First-principles data

Task: estimate the SevenNet-l3i5 (machine-learned potential) result for NaGaOS (P3m1).
Answer: unit-cell volume (4 atoms) 71.04 Å³ and volume per atom 17.76 Å³